Calculated properties

r2SCAN meta-GGA predicts that tetrarooseveltite (BiAsO$_4$) has a unit-cell volume (24 atoms) of 305.0 Å³.
r2SCAN meta-GGA gives MgPb$_2$Ge$_2$S$_5$ (R3m, #160) a unit-cell volume (hexagonal axes, 30 atoms) of 660.7 Å³.
PET-OMat-S (machine-learned potential) predicts that MgCeRu$_2$P$_2$ (P$\bar{3}$m1, #164) has a unit-cell volume of 99.59 Å³ and a number of formula units Z of 1.
r2SCAN+rVV10 predicts that C$_6$H$_{14}$AgClN$_2$O$_4$ (P2$_1$/m, #11) has a unit-cell volume (Z = 2) of 481.6 Å³ and a volume per atom of 8.600 Å³.
r2SCAN meta-GGA gives YMg (Fd$\bar{3}$m, #227) a unit-cell volume of 447.7 Å³ and a number of formula units Z of 8.
DFT (PBEsol) gives Hf4RhZn (P4/mmm) a unit-cell volume of 111.7 Å³, a number of formula units Z of 1 and a volume per atom of 18.61 Å³.
HSE06+D3 gives KTiF4 (P4/mmm) a unit-cell volume of 99.06 Å³ and a number of atoms in the cell of 6.
r2SCAN meta-GGA gives BaCuO$_2$(O$_2$) (P$\bar{1}$, #2) a unit-cell volume (Z = 2) of 179.3 Å³.